DFT results

KCoO2 in Cmme by LDA+U => magnetic moment 0.00 μB/formula unit
SrZr5O11 in P21/c by r2SCANh => magnetic moment 0.00 μB/formula unit
LiCo2FeS4 in Pc by r2SCAN => magnetic moment 1.00 μB/formula unit
Fe5OsBe4Si6 in P4/mmm by r2SCAN => magnetic moment 0.00 μB/formula unit
Cr3Fe3Ga2C2 in P-4m2 by PBE (remark: another spin order may be lower) => magnetic moment 7.45 μB/formula unit
CrNbVO6 in P312 by PBE => magnetic moment 4.00 μB/formula unit
RbAuTe in P63/mmc by PBE => magnetic moment 0.00 μB/formula unit
Cu3Be2H in I4/mmm by r2SCAN => magnetic moment 0.00 μB/formula unit
FeAlGe in P4/nmm by r2SCAN => magnetic moment 0.00 μB/formula unit
FeTaO4 in P21/c by LAK (remark: not the ground state) => magnetic moment 5.00 μB/formula unit
Co2NiSn in P4/mmm by GAM (remark: another spin order may be lower) => magnetic moment 3.29 μB/formula unit
Mn3PtNi2 in Pmma by LDA (remark: another spin order may be lower) => magnetic moment 12.38 μB/formula unit
LiPu4Ir3 in I4/mcm by r2SCAN (remark: the magnetic order is undecided) => magnetic moment 0.00 μB/formula unit
Pt2S3 in Cmmm by r2SCAN+D4 => magnetic moment 0.00 μB/formula unit
CuO2 in Immm by HSE06 (remark: another spin order may be lower) => magnetic moment 1.00 μB/formula unit
MgAs2P2 in P41212 by r2SCAN+rVV10 => magnetic moment 0.00 μB/formula unit